DFT results

1. GaAs (gallium arsenide), missing gallium atom next to gallium-site magnesium: r²SCAN (remark: Mg_Ga–v_Ga can rearrange into a lower defect) transition level ε(−2/−3) measured from the VBM 0.58 eV, transition level ε(−3/−4) measured from the VBM 1.01 eV